DFT (PBEsol) gives Cu2GeSeTe2 (Imm2) a volume of the unit cell of 294.0 Å³, a number of formula units Z of 2 and a volume per atom of 24.50 Å³.

DFT (r2SCAN) gives TiTaAlC (#186) a volume of the unit cell (8 atoms) of 112.1 Å³.

DFT (PBEsol) gives LaTeCl (#62) a volume of the unit cell of 327.3 Å³, a number of formula units Z of 4 and a volume per atom of 27.27 Å³.

DFT (LDA) predicts that CaMgC3 (#31) has a volume of the unit cell of 140.4 Å³, a number of atoms in the cell of 10 and a volume per atom of 14.04 Å³.